[r2SCAN+U+rVV10] trigonal MoCl₃ (P-31c): molar heat capacity at constant volume at 50 K = 26.0 J/(mol K), molar heat capacity at constant volume at 100 K = 55.2 J/(mol K), molar heat capacity at constant volume at 200 K = 82.8 J/(mol K), molar heat capacity at constant volume at 298 K = 91.2 J/(mol K), molar heat capacity at constant volume at 600 K = 97.6 J/(mol K), molar heat capacity at constant volume at 1000 K = 98.8 J/(mol K); vs experiment: MoCl3 (α, C2/m): heat capacity 94.8 J/(mol K) (298.15 K)
[PBEsol+DMFT] Co5Ge3 (Cmmm), +2.4% biaxial strain in the (010) plane: electronic heat capacity coefficient = 30.064 mJ/(mol K²)
[PBEsol+DMFT] orthorhombic Hf₃NbPd₈ (Immm): electronic heat capacity coefficient = 15.71 mJ/(mol K²)
[r2SCAN+U] LaCrO3 (Pnma): vibrational entropy at 50 K = 6.0 J/(mol K), vibrational entropy at 100 K = 23.5 J/(mol K), vibrational entropy at 200 K = 64.0 J/(mol K), vibrational entropy at 298 K = 99.5 J/(mol K), vibrational entropy at 600 K = 175.5 J/(mol K), vibrational entropy at 1000 K = 236.5 J/(mol K)
[r2SCAN meta-GGA] monoclinic La₃Au₂O (C2/c): energy above the convex hull = 93 meV per atom, cohesive energy (E_coh) = 5.12 eV/atom, total DOS at the Fermi energy = 0.71 per eV per atom, Sommerfeld parameter γ from the bare DOS at EF = 10.02 mJ/(mol K²), mass per unit volume = 8.79 g/cm^3, ΔEf with SOC = -1.550 eV/atom
[r2SCAN, harmonic, at constant volume] SrGa2As2 (P2/m): harmonic heat capacity at 298 K by r2SCAN = 118.5 J/(mol K)
[r2SCAN meta-GGA] monoclinic La₂AgAu (Pm): energy above the convex hull = 6 meV per atom, cohesive energy (E_coh) = 4.12 eV/atom, total DOS at the Fermi energy = 0.65 per eV per atom, Sommerfeld parameter γ from the bare DOS at EF = 6.16 mJ/(mol K²), mass per unit volume = 8.59 g/cm^3, ΔEf with SOC = -0.595 eV/atom
[r2SCAN meta-GGA] cubic LaScMg₄ (F-43m): energy above the convex hull = 57 meV per atom, cohesive energy (E_coh) = 2.52 eV/atom, total DOS at the Fermi energy = 0.99 per eV per atom, Sommerfeld parameter γ from the bare DOS at EF = 13.92 mJ/(mol K²), mass per unit volume = 3.01 g/cm^3
[r2SCAN+U] monoclinic SrV₆O₁₁ (Cc): molar heat capacity at constant volume at 50 K = 36 J/(mol K), molar heat capacity at constant volume at 100 K = 119 J/(mol K), molar heat capacity at constant volume at 200 K = 265 J/(mol K), molar heat capacity at constant volume at 298 K = 342 J/(mol K), molar heat capacity at constant volume at 600 K = 416 J/(mol K), molar heat capacity at constant volume at 1000 K = 437 J/(mol K)
[r2SCAN meta-GGA] orthorhombic RbMnHfS₃ (Cmcm): energy above the convex hull = 42 meV per atom, cohesive energy (E_coh) = 4.72 eV/atom, total DOS at the Fermi energy = 0.21 per eV per atom, Sommerfeld parameter γ from the bare DOS at EF = 2.94 mJ/(mol K²), mass per unit volume = 4.94 g/cm^3, ΔEf with SOC = -1.517 eV/atom
[r2SCAN meta-GGA] cubic ThAu₂In (Fm-3m): energy above the convex hull = 0.0 meV per atom, cohesive energy (E_coh) = 4.49 eV/atom, total DOS at the Fermi energy = 0.48 per eV per atom, Sommerfeld parameter γ from the bare DOS at EF = 4.48 mJ/(mol K²), mass per unit volume = 13.49 g/cm^3, ΔEf with SOC = -0.708 eV/atom
[r2SCAN meta-GGA] tetragonal CoCuSn₄ (P4/mmm): energy above the convex hull = 68 meV per atom, cohesive energy (E_coh) = 3.54 eV/atom, total DOS at the Fermi energy = 0.31 per eV per atom, Sommerfeld parameter γ from the bare DOS at EF = 4.38 mJ/(mol K²), mass per unit volume = 8.00 g/cm^3, ΔEf with SOC = 0.071 eV/atom
[r2SCAN meta-GGA] orthorhombic Ag₁₃Au₃ (Amm2): energy above the convex hull = 6 meV per atom, cohesive energy (E_coh) = 3.01 eV/atom, total DOS at the Fermi energy = 0.24 per eV per atom, Sommerfeld parameter γ from the bare DOS at EF = 9.0 mJ/(mol K²), mass per unit volume = 11.94 g/cm^3, ΔEf with SOC = -0.038 eV/atom
[r2SCAN meta-GGA] Ti2NbV (F-43m): energy above the convex hull = 26 meV per atom, cohesive energy (E_coh) = 5.12 eV/atom, total DOS at the Fermi energy = 0.82 per eV per atom, Sommerfeld parameter γ from the bare DOS at EF = 7.72 mJ/(mol K²), mass per unit volume = 5.83 g/cm^3
[r2SCAN, harmonic] V3Ni7 (C2/m): harmonic vibrational entropy at 298 K from r2SCAN = 268 J/(mol K), highest zone-centre mode frequency from r²SCAN, neglecting LO–TO splitting = 293 cm^-1, r2SCAN most negative phonon frequency (0 if no imaginary modes) = 0 cm^-1, lowest zone-centre optical mode frequency calculated with r2SCAN (negative if imaginary) = 135 cm^-1, avg. phonon freq. (DFT, r2SCAN) = 209 cm^-1, zero-point energy (ZPE) calculated with r2SCAN = 38.8 meV per atom
[r2SCAN meta-GGA] rhombohedral BiGa₃(BO₃)₄ (R32): molar heat capacity at constant volume at 50 K = 38 J/(mol K), molar heat capacity at constant volume at 100 K = 116 J/(mol K), molar heat capacity at constant volume at 200 K = 240 J/(mol K), molar heat capacity at constant volume at 298 K = 314 J/(mol K), molar heat capacity at constant volume at 600 K = 422 J/(mol K), molar heat capacity at constant volume at 1000 K = 466 J/(mol K)